We ran DFT (PBE) on delafossite AgTaN2 (R-3m) and found that its volume of the conventional unit cell (hexagonal axes, Z = 3) is 164.0 Å³ and its volume per atom is 13.67 Å³.
When ScGaAl2O6 (Cm) is calculated with rSCAN, the volume of the conventional unit cell is 212.9 Å³, the number of atoms in the cell is 20 and the volume per atom is 10.65 Å³.